Simulation summary

r²SCAN, harmonic run on Hf3AlC2 MAX phase finished: vibrational entropy at 298 K by r2SCAN = 144.6 J/(mol K), highest phonon at Γ without the LO shift by r2SCAN = 624 cm⁻¹, most imaginary phonon (negative, or 0 if there is none) by r2SCAN = 0 cm⁻¹, lowest optical phonon at Γ (negative if imaginary) by r2SCAN = 43 cm⁻¹, mean phonon frequency by r2SCAN = 305 cm⁻¹, zero-point energy by r2SCAN = 56.6 meV per atom
r²SCAN run on La5Pb3 (P63/mcm) finished: energy above hull = 0.0 meV/atom, cohesive energy = 4.26 eV/atom, states at Fermi level = 0.51 per eV per atom, unenhanced Sommerfeld coefficient = 9.68 mJ/(mol K²), density = 7.68 g/cm³, formation energy with spin-orbit coupling = -0.770 eV/atom [experiment: formation enthalpy = -575.7 kJ/mol, or -0.7458 eV/atom (direct isoperibol calorimetry)]
r²SCAN run on Ca3Pd9B2Bi (P-3m1, #164) finished: energy above hull = 78 meV/atom, cohesive energy = 4.43 eV/atom, states at Fermi level = 0.16 per eV per atom, unenhanced Sommerfeld coefficient = 5.5 mJ/(mol K²), density = 7.94 g/cm³, formation energy with spin-orbit coupling = -0.562 eV/atom
PBEsol+DMFT run on Zr2MoAg (P4/mmm, #123) finished: electronic heat capacity coefficient γ = 8.832 mJ/(mol K²)
r²SCAN+U run on ZnNi4O5 (C2/m, #12) finished: isochoric heat capacity (50 K) = 18 J/(mol K), isochoric heat capacity (100 K) = 77 J/(mol K), isochoric heat capacity (200 K) = 165 J/(mol K), isochoric heat capacity (298 K) = 204 J/(mol K), isochoric heat capacity (600 K) = 236 J/(mol K), isochoric heat capacity (1000 K) = 245 J/(mol K)
r²SCAN+rVV10 run on MnNb2S6 (C2/m, #12) finished: isochoric heat capacity (50 K) = 32.4 J/(mol K), isochoric heat capacity (100 K) = 93.6 J/(mol K), isochoric heat capacity (200 K) = 169.2 J/(mol K), isochoric heat capacity (298 K) = 196.2 J/(mol K), isochoric heat capacity (600 K) = 216.9 J/(mol K), isochoric heat capacity (1000 K) = 221.4 J/(mol K)
r²SCAN+rVV10 run on Tl3Ce3SnS8 (R-3m) finished: energy above hull = 65 meV/atom, cohesive energy = 4.61 eV/atom, states at Fermi level = 0.78 per eV per atom, unenhanced Sommerfeld coefficient = 27.6 mJ/(mol K²), density = 5.41 g/cm³, formation energy with spin-orbit coupling = -1.367 eV/atom
GGA-PBEsol run on HfRuCoAl (F-43m, #216) finished: lowest optical phonon at the zone centre (negative if imaginary) = 197.2 cm⁻¹, mean linear thermal expansion coefficient at 300 K = 7.233 10⁻⁶/K, mean Grüneisen parameter at 300 K = 1.643, heat capacity at constant pressure at 300 K = 92.60 J/(mol K), entropy at 298.15 K = 110.64 J/(mol K)
r²SCAN run on Mg4NiAu3 (P4/mmm, #123) finished: energy above hull = 40 meV/atom, cohesive energy = 3.19 eV/atom, states at Fermi level = 0.32 per eV per atom, unenhanced Sommerfeld coefficient = 6.00 mJ/(mol K²), density = 9.36 g/cm³, formation energy with spin-orbit coupling = -0.477 eV/atom
PBEsol+DMFT run on Mo6AlPt (Pm-3), 1 + 1 superlattice finished: electronic heat capacity coefficient γ = 10.480 mJ/(mol K²)
r²SCAN run on Mg2Pd6BAs (P-1, #2) finished: energy above hull = 96 meV/atom, cohesive energy = 4.18 eV/atom, states at Fermi level = 0.34 per eV per atom, unenhanced Sommerfeld coefficient = 8.1 mJ/(mol K²), density = 8.22 g/cm³
r²SCAN run on PuCu2Si2 (I4/mmm, #139) finished: energy above hull = 0.0 meV/atom, cohesive energy = 4.60 eV/atom, states at Fermi level = 0.34 per eV per atom, unenhanced Sommerfeld coefficient = 3.95 mJ/(mol K²), density = 8.96 g/cm³, formation energy with spin-orbit coupling = -0.518 eV/atom
r²SCAN+rVV10 run on Tl3NbSe4 (I-43m, #217) finished: vibrational entropy (50 K) = 121.6 J/(mol K), vibrational entropy (100 K) = 221.6 J/(mol K), vibrational entropy (200 K) = 343.2 J/(mol K), vibrational entropy (298 K) = 419.2 J/(mol K), vibrational entropy (600 K) = 556.0 J/(mol K), vibrational entropy (1000 K) = 657.6 J/(mol K)
r²SCAN run on La3Pd7Ge2 (I4/mmm, #139) finished: energy above hull = 97 meV/atom, cohesive energy = 4.82 eV/atom, states at Fermi level = 0.54 per eV per atom, unenhanced Sommerfeld coefficient = 15.2 mJ/(mol K²), density = 8.95 g/cm³
r²SCAN run on Ni2In3 with silver occupying 4 out of 8 nickel sites and zinc occupying 6 out of 12 indium sites finished: volume change on forming from the elements = -2.28 %, heat of formation = -0.112 eV/atom, energy above competing phases = 0.045 eV/atom
r²SCAN run on Tb2Cu(SO4)2(TeO3)2 (P-1, #2) finished: vibrational entropy (50 K) = 36 J/(mol K), vibrational entropy (100 K) = 122 J/(mol K), vibrational entropy (200 K) = 288 J/(mol K), vibrational entropy (298 K) = 422 J/(mol K), vibrational entropy (600 K) = 716 J/(mol K), vibrational entropy (1000 K) = 964 J/(mol K)
GGA-PBEsol run on MgHfO3 (R3c, #161) finished: lowest optical phonon at the zone centre (negative if imaginary) = 158.0 cm⁻¹, mean linear thermal expansion coefficient at 300 K = 7.185 10⁻⁶/K, mean Grüneisen parameter at 300 K = 1.304, heat capacity at constant pressure at 300 K = 96.10 J/(mol K), entropy at 298.15 K = 88.80 J/(mol K)
r²SCAN run on VPd6Au5 (Cmmm, #65) finished: energy above hull = 0.0 meV/atom, cohesive energy = 4.04 eV/atom, states at Fermi level = 0.46 per eV per atom, unenhanced Sommerfeld coefficient = 13.1 mJ/(mol K²), density = 14.58 g/cm³, formation energy with spin-orbit coupling = -0.182 eV/atom
PBEsol+DMFT run on La2RuFeSi4 (Amm2, #38) finished: electronic heat capacity coefficient γ = 13.088 mJ/(mol K²)
r²SCAN run on Ca2NbPt4Ge3 (P-4m2, #115) finished: energy above hull = 55 meV/atom, cohesive energy = 5.30 eV/atom, states at Fermi level = 0.69 per eV per atom, unenhanced Sommerfeld coefficient = 16.4 mJ/(mol K²), density = 10.33 g/cm³, formation energy with spin-orbit coupling = -0.796 eV/atom
r²SCAN run on La2PdAgZn4 (Amm2, #38) finished: energy above hull = 22 meV/atom, cohesive energy = 3.05 eV/atom, states at Fermi level = 0.47 per eV per atom, unenhanced Sommerfeld coefficient = 8.80 mJ/(mol K²), density = 7.73 g/cm³
PBEsol+DMFT run on TiGaSi (Cmcm, #63), +1.6% uniaxial deformation along [010] finished: electronic heat capacity coefficient γ = 4.278 mJ/(mol K²)
PBEsol+DMFT run on Zr4CoAg (P4/mmm, #123) finished: electronic heat capacity coefficient γ = 15.828 mJ/(mol K²)
PBEsol+DMFT run on YRuIr (Imma, #74), (001) plane strained biaxially by +1.5% finished: electronic heat capacity coefficient γ = 8.679 mJ/(mol K²)
PBEsol+DMFT run on Ti4O5 (I4/m, #87), +3% uniaxial deformation along [001] finished: electronic heat capacity coefficient γ = 13.392 mJ/(mol K²)
PBEsol+DMFT run on NiAu2In (P4/mmm, #123) finished: electronic heat capacity coefficient γ = 9.316 mJ/(mol K²)
r²SCAN run on SmVO4 (I41/amd, #141) finished: vibrational entropy (50 K) = 7.8 J/(mol K), vibrational entropy (100 K) = 31.2 J/(mol K), vibrational entropy (200 K) = 81.0 J/(mol K), vibrational entropy (298 K) = 121.8 J/(mol K), vibrational entropy (600 K) = 209.4 J/(mol K), vibrational entropy (1000 K) = 281.4 J/(mol K)
r²SCAN run on Y5Pd2Zn (I4/mcm) finished: energy above hull = 32 meV/atom, cohesive energy = 4.32 eV/atom, states at Fermi level = 1.02 per eV per atom, unenhanced Sommerfeld coefficient = 19.12 mJ/(mol K²), density = 5.97 g/cm³
r²SCAN run on Ba2In3Sn (Pmm2, #25) finished: energy above hull = 32 meV/atom, cohesive energy = 3.07 eV/atom, states at Fermi level = 0.39 per eV per atom, unenhanced Sommerfeld coefficient = 5.52 mJ/(mol K²), density = 5.70 g/cm³, formation energy with spin-orbit coupling = -0.652 eV/atom
PBEsol+DMFT run on MgNi (P4/mmm, #123) finished: electronic heat capacity coefficient γ = 2.834 mJ/(mol K²)
PBEsol+DMFT run on Pt3AgNi4 (P2/m, #10) finished: electronic heat capacity coefficient γ = 99.36 mJ/(mol K²)
r²SCAN run on LaAg8Sn3 (P3m1) finished: energy above hull = 149 meV/atom, cohesive energy = 3.11 eV/atom, states at Fermi level = 0.35 per eV per atom, unenhanced Sommerfeld coefficient = 9.8 mJ/(mol K²), density = 8.94 g/cm³, formation energy with spin-orbit coupling = -0.048 eV/atom